{"compound": "stillwellite-type PbBPO5", "method": "HSE06", "optical permittivity ε_opt": 3.32, "refractive index": 1.82, "birefringence Δn": 0.035, "sub-bandgap reflectance": 0.085, "electronic contribution to the polarizability [Å³ per formula unit]": 9.92}
{"compound": "cubic RbAu intermetallic", "space_group": "Pm-3m", "method": "HSE06", "optical permittivity ε_opt": 5.53, "refractive index": 2.35, "birefringence Δn": 0.000, "sub-bandgap reflectance": 0.163, "electronic contribution to the polarizability [Å³ per formula unit]": 9.88}